We ran r²SCAN on V2Os3Si2 (R3m) and found that its colour CIELAB (L*) is 80, its colour CIELAB (a*) is -2, its colour CIELAB (b*) is -1 and its colour CIELAB (C*) is 2.
When Li6MgPb2 (P-3m1) is calculated with r²SCAN, the colour CIELAB (L*) is 79, the colour CIELAB (a*) is -2, the colour CIELAB (b*) is -4 and the colour CIELAB (C*) is 4.
We ran r²SCAN on ordered Ba0.5Ca0.5IrN (P-4m2) and found that its colour CIELAB (L*) is 72, its colour CIELAB (a*) is 11, its colour CIELAB (b*) is 2 and its colour CIELAB (C*) is 11.
When ZrZn3 (P6_3/mmc) is calculated with r²SCAN, the colour CIELAB (L*) is 76, the colour CIELAB (a*) is 0.00, the colour CIELAB (b*) is 3 and the colour CIELAB (C*) is 3.
We ran r²SCAN on D019 ZrNi3 (P6_3/mmc) and found that its colour CIELAB (L*) is 82, its colour CIELAB (a*) is 0.00, its colour CIELAB (b*) is -1 and its colour CIELAB (C*) is 1.
We ran r²SCAN on Ba2AuIn2 (C2/m) and found that its colour CIELAB (L*) is 71, its colour CIELAB (a*) is 2, its colour CIELAB (b*) is -1 and its colour CIELAB (C*) is 2.
We ran r²SCAN on ordered In0.5Ga3.5Sn (Cmmm) and found that its colour CIELAB (L*) is 92, its colour CIELAB (a*) is 0.00, its colour CIELAB (b*) is 1 and its colour CIELAB (C*) is 1.
We ran r²SCAN on Ti6Bi2N (P-3m1) and found that its colour CIELAB (L*) is 75, its colour CIELAB (a*) is 1, its colour CIELAB (b*) is 6 and its colour CIELAB (C*) is 6.